Simulation summary

HSE06 gives the (11-20) surface of HfTa2NbC4 (space group R3m) (7.9 Å film) (remark: doubtful: it includes the strain energy of another functional's geometry) an E_surf of 3.60 J/m².

r²SCAN+U gives the orthorhombic LiMnFeO4(011) surface (space group No. 74) an E_surf of 1.42 J/m².